First-principles data

SrCaPtAu (F4̄3m, No. 216) was studied in BLYP, where its calculated band gap equals 0.00 eV. InGa₂Al (P4/mmm, No. 123) was studied in r2SCAN meta-GGA, where its calculated band gap equals 0.00 eV. The (010) surface of Ru₃Pt₂Ag (Cm, No. 8) (slab thickness = 8.1 Å) was studied in mBEEF, where its calculated band gap equals 0.00 eV. Within r2SCAN meta-GGA, Rh₂PdSb (I4/mmm, No. 139) is found to have a calculated band gap of 0.00 eV. CrTi2HfN4 (Cmmm) was studied in DFT (PBEsol), where its calculated band gap equals 0.00 eV. Cr4WF12 (I4/mmm) was studied in HSE06 hybrid DFT, where its calculated band gap equals 2.41 eV. Within DFT-LDA, SrZrSO₆ (P312, No. 149) is found to have a calculated band gap of 2.27 eV. TaNi₂Al₅ (I4/mmm, No. 139) (at a pressure of 6 GPa) was studied in vdW-DF3-opt1, where its calculated band gap equals 0.00 eV. Within evGW@r2SCAN, AgGaSO (C2, No. 5) (remark: doubtful: a label or description may not fit the structure that was computed) is found to have a calculated band gap of 1.39 eV. Within r2SCAN meta-GGA, Zr₂BeB₃ (P6/mmm, No. 191) is found to have a calculated band gap of 0.00 eV. Within HSE06 hybrid DFT, AgZrVO₅ (C2/c, No. 15) is found to have a calculated band gap of 3.46 eV. Within r2SCAN+D3(BJ), C₁₀H₁₀F₆BrN₂P (C2/m, No. 12) is found to have a calculated band gap of 4.43 eV.